Simulation summary

crystalline W3TiN4 on top of amorphous ZrO2, with 4.5 O/nm² at the interface was studied in r2SCAN with HSE06 band edges (remark: a learned potential made the glass; doubtful), where its hole barrier equals 3.41 eV.
Ti3Hf on top of amorphous Al2O3 was studied in r2SCAN with HSE06 band edges (remark: a learned potential made the glass; doubtful), where its hole barrier equals 4.68 eV.
Within r2SCAN with HSE06 band edges, NiSb on top of amorphous ZrO2 (remark: a learned potential made the glass; doubtful) is found to have a hole barrier of 3.203 eV.
Within r2SCAN with HSE06 band edges, crystalline HfNb on amorphous HfO2 (remark: a learned potential made the glass; doubtful) is found to have a hole barrier of 4.25 eV.